First-principles data

At the optPBE-vdW level, ZrTi2TaGe2 (P4mm) shows a cell volume of 104.1 Å³ and a number of formula units Z of 1.
According to r2SCAN+rVV10, Cd7S2Se3Te2 (R3m, No. 160) has a unit-cell volume (hexagonal axes) of 1220 Å³, a number of atoms in the cell of 42 and a volume per atom of 29.05 Å³.
According to PET-OMAD-S (machine-learned potential), O3PbTi (Pm-3m, No. 221) has a unit-cell volume (Z = 1) of 60.23 Å³.
According to DFT-LDA, AlInSb2 (P-4m2, No. 115) has a volume of the unit cell of 124.4 Å³ and a number of formula units Z of 1.
At the r2SCAN+rVV10 level, IIrTe (P3m1, No. 156) shows a cell volume of 83.70 Å³ and a number of atoms in the cell of 3.
According to r2SCAN+D3(BJ), SSeSi (P2_1/c, No. 14) has a conventional cell volume (12 atoms) of 299.7 Å³.
At the r2SCAN+D3(BJ) level, Al5GaIn2S4Se2Te2 (Cm, No. 8) shows a unit cell volume of 821.6 Å³ and a number of atoms in the cell of 32.
According to GGA-PBEsol, InRh7 (Fm-3m, No. 225) has a unit cell volume of 451.7 Å³ and a number of formula units Z of 4.
At the HSE level, Au5Nb (Cmmm, No. 65) shows a volume of the unit cell of 210.6 Å³, a number of atoms in the cell of 12 and a volume per atom of 17.55 Å³.
According to GFN1-xTB (tight binding), C6GeSi5 (P31m, No. 157) has a unit-cell volume of 137.6 Å³ and a number of atoms in the cell of 12.
At the r²SCAN level, AsTi (P6_3/mmc, No. 194) shows a unit cell volume (8 atoms) of 138.2 Å³.
At the r²SCAN level, Zr3AlN (Cmcm) shows a unit cell volume of 349.8 Å³, a number of atoms in the cell of 20 and a volume per atom of 17.49 Å³.
According to MACE-MPA-0+D3(BJ) (machine-learned potential), Mg4O8PbSi (P3m1, No. 156) has a unit cell volume (Z = 1) of 164.2 Å³.
At the PET-OMat-S (machine-learned potential) level, Mg3Pb3Cu4In4 (C2/m) shows a cell volume V of 614.5 Å³, a number of atoms in the cell of 28 and a volume per atom of 21.95 Å³.
At the DFT-LDA level, Pt4Cd (R-3m) shows a unit-cell volume (hexagonal axes) of 230.7 Å³, a number of atoms in the cell of 15 and a volume per atom of 15.38 Å³.
According to r2SCAN+rVV10, IrO3Tl (R-3, No. 148) has a unit cell volume (hexagonal axes, 30 atoms) of 463.2 Å³.
According to GGA-PBE, AsK4SbZn (R3m, No. 160) has a cell volume V (hexagonal axes, 21 atoms) of 854.3 Å³ and a volume per atom of 40.68 Å³.
According to r²SCAN, C2Hf2MgTa2 (P6_3/mmc, No. 194) has a unit-cell volume of 225.0 Å³ and a number of formula units Z of 2.
According to GGA-PBEsol, AgCdP2Sc (P3m1, No. 156) has a volume of the conventional unit cell of 93.62 Å³, a number of formula units Z of 1 and a volume per atom of 18.72 Å³.
At the GGA-PBEsol level, CoMnSe (F-43m, No. 216) shows a volume of the conventional unit cell of 169.1 Å³, a number of formula units Z of 4 and a volume per atom of 14.09 Å³.
At the r²SCAN level, Sr3Ag (Cmcm) shows a volume of the unit cell (16 atoms) of 692.0 Å³.
At the r²SCAN level, FH2Sc (P4/mmm, No. 123) shows a volume of the unit cell of 60.30 Å³, a number of atoms in the cell of 4 and a volume per atom of 15.07 Å³.
According to r²SCAN, Ag2AuGa6Li3O12 (C2/m, No. 12) has a volume of the unit cell of 497.8 Å³ and a number of formula units Z of 2.
According to r2SCAN+rVV10, NbO5V (Pmn2_1, No. 31) has a cell volume of 181.7 Å³ and a number of formula units Z of 2.
At the HSE12 level, In5NiTi (P4/mmm, No. 123) shows a cell volume V of 140.9 Å³ and a number of formula units Z of 1.
According to GGA-PBEsol, V3InN4 (Pm-3m) (remark: not the ground state) has a conventional cell volume of 77.57 Å³ and a number of formula units Z of 1.
According to GGA-PBE, Se2Ta (P6_322, No. 182) has a unit-cell volume of 433.3 Å³, a number of formula units Z of 6 and a volume per atom of 24.07 Å³.
According to DFT-LDA, bcc Ag has a volume of the conventional unit cell (2 atoms) of 32.18 Å³.
At the GGA-PBEsol level, AlOCl (Pmmn) shows a cell volume V (6 atoms) of 95.28 Å³.
At the GGA-PBEsol level, AsGa4N2P (I-42m, No. 121) shows a unit cell volume of 253.9 Å³ and a number of formula units Z of 2.
According to SevenNet-l3i5+D3(BJ) (machine-learned potential), S2W (Cm, No. 8) has a cell volume V (Z = 2) of 103.9 Å³.
At the HSE level, AlCo2Sc (Fm-3m, No. 225) (remark: doubtful: the run may have ended in a false, metastable or unconverged electronic or spin state) shows a volume of the unit cell of 206.0 Å³ and a number of atoms in the cell of 16.